crystal  space group  theory  result
MoSn2  P6222  r2SCAN+rVV10  net transport spin polarization along the majority-spin direction 0.00 %; root mean square Fermi velocity 3.55 10⁵ m/s; lowest Drude plasma frequency in any crystal direction 1.52 eV; ρλ figure of merit 30.8 10⁻¹⁶ Ω m²; resistivity times electron mean free path along the axis where the product is smallest 24.4 10⁻¹⁶ Ω m²; ρ_0λ along the worst transport axis 65.5 10⁻¹⁶ Ω m²
Ba2TaNb4O9  P4/mmm  DFT (r2SCAN)  net transport spin polarization along the majority-spin direction 0.00 %; lowest Drude plasma frequency in any crystal direction 0.87 eV; max. eigenvalue of the ω_p tensor 3.69 eV; ρλ figure of merit 31.5 10⁻¹⁶ Ω m²; resistivity times electron mean free path along the axis where the product is smallest 21.7 10⁻¹⁶ Ω m²; ρ_0λ along the worst transport axis 325.9 10⁻¹⁶ Ω m²